First-principles data

According to r2SCAN+rVV10, monoclinic cerium titanium oxide (CeTi2O6) (space group C2/c, No. 15) has a volume of the conventional unit cell (36 atoms) of 418.7 Å³.
At the PBEsol level, tetragonal Ir-Cu-Zn compound Ir2CuZn (space group P4mm, No. 99) shows a volume of the conventional unit cell of 53.09 Å³ and a number of atoms in the cell of 4.
According to r2SCAN, tetragonal lutetium germanide (Lu5Ge3) (space group I4/mcm, No. 140) has a volume of the conventional unit cell (32 atoms) of 733.4 Å³.
According to optB86b-vdW, cubic silver (space group Fm-3m, No. 225) has a volume of the conventional unit cell (4 atoms) of 68.64 Å³ and a volume per atom of 17.16 Å³.
At the PBEsol level, cubic plutonium monosilicide (space group F-43m, No. 216) (remark: not the ground state) shows a volume of the conventional unit cell (Z = 4) of 253.5 Å³ and a volume per atom of 31.69 Å³.
At the PET-MAD-S 1.6 (machine-learned potential) level, Fr8Pd4Bi3Sb (space group Imm2) shows a volume of the conventional unit cell (32 atoms) of 1340 Å³.
According to PBEsol, orthorhombic CdZnSSe (space group Pmn2_1, No. 31) has a volume of the conventional unit cell of 187.6 Å³, a number of formula units Z of 2 and a volume per atom of 23.45 Å³.
According to r2SCAN+rVV10, monoclinic gadolinium indium bromide (GdInBr6) (space group C2, No. 5) has a volume of the conventional unit cell of 526.9 Å³, a number of formula units Z of 2 and a volume per atom of 32.93 Å³.